Simulation summary

| Crystal | Symmetry | Method | Remark | Result |
|---|---|---|---|---|
| CH4N2O | Pnma, orthorhombic | r2SCAN+D3(BJ) | doubtful: two programs disagree under rVV10 | conventional cell volume (Z = 4) 253.4 Å³ |
| PbSnZn2Te4 | R3m, rhombohedral | GGA-PBEsol | - | conventional cell volume (hexagonal axes, Z = 3) 649.5 Å³ |
| tetragonal tungsten trioxide | P4/ncc, tetragonal | GGA-PBEsol | - | conventional cell volume 217.8 Å³; number of atoms in the cell 16; volume per atom 13.61 Å³ |
| Mg2Sc2O5 | P6_3/mmc, hexagonal | HSE06 | - | conventional cell volume (Z = 2) 220.1 Å³ |